Simulation summary

r²SCAN run on Mg6GaSn (P4/mmm) finished: volume of the conventional unit cell (Z = 1) = 168.7 Å³
GGA-PBEsol run on rhombohedral V6Bi3Sb (#160) finished: volume of the conventional unit cell (hexagonal axes) = 543.7 Å³, number of formula units Z = 3